DFT results

| formula | symmetry | case | functional | result |
|---|---|---|---|---|
| melilite-type CoBa2Ge2O7 | - | - | r2SCAN+U | constant-volume specific heat capacity at 298 K 0.397 J/(g K) |
| IrCoCu2S4 | Pm | - | DFT (PBEsol) | G_Hill 31.64 GPa; polycrystalline Young's modulus (Hill) 87.21 GPa; ω_max(Γ) of the simulation cell 443.7 cm⁻¹; E_mix (ref. CuIrS2 and CuCoS2, both P21/m) 12.89 meV per atom; ν_VRH 0.378; longitudinal wave velocity of the polycrystalline aggregate 5.067 km s⁻¹ |
| In2ScBiO6 | R3 | 600 K | DFT (r2SCAN) | a-axis lattice thermal conductivity 2.4 W/(m K); b-axis lattice thermal conductivity 2.4 W/(m K); κL,c 2.3 W/(m K) |
| C22H22N2O6 | P-1 | - | r2SCAN+rVV10 | calculated smallest direct gap 4.12 eV |